{"formula": "trirutile Ta2CoO6", "xc": "r2SCANh", "energy of formation [eV/atom]": -2.78}
{"formula": "MgCuAs", "sg": "F-43m", "case": "(110) surface", "xc": "DFT-r2SCAN", "remark": "perhaps lowered by a distortion", "surface energy [J/m2]": 0.89}
{"formula": "Y3Mg3PtGa2", "sg": "P-62m", "xc": "DFT-r2SCAN", "unscreened plasma energy of free electrons [eV]": 3.32, "least unscreened plasma energy over polarisations [eV]": 2.56, "lowest plasmon [eV]": 12.97, "plasmonic quality −ε1/ε2 at 633 nm": 0.15, "sunlight absorbed by an opaque piece [%]": 42, "daylight through a 10 nm film [%]": 24}
{"formula": "GeSe2", "sg": "Fdd2, orthorhombic", "case": "Ge and Se on each other's sites, charge: 0", "xc": "r2SCAN+rVV10", "remark": "ends as another defect, in which an exchanged atom lies far from the site that it was given", "energy to exchange two nearby atoms [eV]": 2.50}
{"formula": "Sn2PbSrO6", "sg": "R3, rhombohedral", "case": "[0001] axis strained uniaxially by +0.8%", "xc": "DFT-PBEsol", "static permittivity": 14.8}
{"formula": "Sr3BO3As", "sg": "P63/mmc, hexagonal", "xc": "DFT-r2SCAN", "mean electron mass [m_e]": 0.29}
{"formula": "(11-20) NiAs-type AlP surface", "case": "outermost layer AlP, subsurface AlP", "xc": "DFT-r2SCAN", "tensile surface stress averaged over directions [N/m]": -0.3}
{"formula": "Zn2Au2AgSc", "sg": "P-3m1, trigonal", "xc": "DFT-r2SCAN", "interband ε2 (3 eV)": 8.3, "interband ε2 (5 eV)": 6.0}
{"formula": "Au2Pt3", "sg": "R-3m, rhombohedral", "xc": "DFT-r2SCAN", "energy of formation [eV/atom]": 0.03}
{"formula": "In2Hf5C3", "sg": "R-3m, rhombohedral", "xc": "DFT-r2SCAN", "shear modulus [GPa]": 111, "Young's modulus [GPa]": 268, "Poisson ratio": 0.20, "density [g/cm³]": 11.6, "hydrostatic bulk modulus [GPa]": 151, "universal anisotropy index": 0.07}
{"formula": "Sn2CdMgP4", "sg": "I-4, tetragonal", "case": "T/K = 300", "xc": "r2SCAN+rVV10", "lattice thermal conductivity (a) [W/(m K)]": 14, "lattice thermal conductivity (b) [W/(m K)]": 14, "lattice thermal conductivity (c) [W/(m K)]": 14}
{"formula": "AlNbTi", "sg": "Pnma, orthorhombic", "xc": "DFT-r2SCAN", "quadrupole coupling size (Nb) [MHz]": 12.2, "highest NQR line (Nb) [MHz]": 2.01, "field gradient Vzz (Al) [×10²¹ V/m²]": 1.51, "field gradient's asymmetry (Al)": 0.58, "quadrupole coupling size (Al) [MHz]": 5.34, "highest NQR line (Al) [MHz]": 1.51}